First-principles data

| Crystal | Symmetry | Functional | Result |
|---|---|---|---|
| MgCu2O3 | P3m1 | MACE-MPA-0 (machine-learned potential) | volume of the conventional unit cell 142.2 Å³; number of formula units Z 2 |
| BaInGaTe₄ | #111 | MACE-MPA-0 (machine-learned potential) | unit-cell volume (14 atoms) 540.0 Å³; volume per atom 38.57 Å³ |
| SrZnSiO₄ | #1 | DFT (PBE) | cell volume V (Z = 2) 197.1 Å³ |
| ZnSnN₂ | #46 | PET-OMat-S+D3(BJ) (machine-learned potential) | conventional cell volume (32 atoms) 436.6 Å³ |
| ordered Al₀.₅Ga₀.₅ | #62 | r2SCAN meta-GGA | volume of the conventional unit cell 142.3 Å³; number of atoms in the cell 8 |
| La₂Ti₂O₇ | #4 | HSE06+D3 | conventional cell volume 539.9 Å³; number of atoms in the cell 44; volume per atom 12.27 Å³ |
| Nb₂GeS | #44 | DFT (PBEsol) | unit-cell volume (Z = 2) 129.4 Å³; volume per atom 16.17 Å³ |
| Cd₂Hg₂SeTe₃ | #156 | Stillinger-Weber (force field) | unit cell volume (8 atoms) 258.7 Å³ |
| MnCo4In5 | P4/mmm | DFT (PBEsol) | cell volume 149.6 Å³; number of atoms in the cell 10 |
| Bi₈Te₉ | #166 | PBE+D3(BJ) | unit-cell volume (hexagonal axes, 51 atoms) 1720 Å³; volume per atom 33.72 Å³ |
| PbSiCTe | R3m | r2SCAN+rVV10 | unit cell volume (hexagonal axes, 12 atoms) 319.2 Å³ |
| ZrTiTe₄ | #10 | PBE+D3(BJ) | unit-cell volume 159.3 Å³; number of formula units Z 1 |
| BiAsO₄ | #60 | DFT (PBEsol) | unit cell volume (24 atoms) 313.9 Å³ |
| Cu₅RuO₄ | #15 | r2SCAN meta-GGA | cell volume V (120 atoms) 1453 Å³ |
| EuAuGe | #44 | r2SCAN meta-GGA | unit cell volume (Z = 4) 267.1 Å³ |
| ordered HgS₀.₅Se₀.₅ | #156 | r2SCAN meta-GGA | conventional cell volume 223.4 Å³; number of atoms in the cell 8; volume per atom 27.92 Å³ |
| BaDy₂CuO₅ | #62 | r2SCAN meta-GGA | volume of the unit cell 490.3 Å³; number of atoms in the cell 36 |
| Si₂CO₆ | #21 | MACE-MPA-0+D3(BJ) (machine-learned potential) | volume of the unit cell (Z = 2) 210.6 Å³ |
| ordered InP₀.₅Sb₀.₅ | #160 | HSE06 hybrid DFT | conventional cell volume (hexagonal axes) 724.5 Å³; number of atoms in the cell 24; volume per atom 30.19 Å³ |
| Ga₂Al₃PN₄ | #160 | SevenNet-0 (machine-learned potential) | cell volume (hexagonal axes) 379.6 Å³; number of atoms in the cell 30 |
| Ag₂AlGaS₄ | #82 | r2SCAN meta-GGA | unit cell volume 341.9 Å³; number of atoms in the cell 16 |
| Sb₂TeSe₂ | #160 | r2SCAN+rVV10 | conventional cell volume (hexagonal axes) 436.9 Å³; number of atoms in the cell 15; volume per atom 29.13 Å³ |
| RuPd3SiGe3 | Pm | DFT (PBEsol) | unit cell volume (Z = 1) 120.8 Å³ |
| BeB₂C₂ | #58 | DFT (PBEsol) | unit cell volume (10 atoms) 73.62 Å³; volume per atom 7.362 Å³ |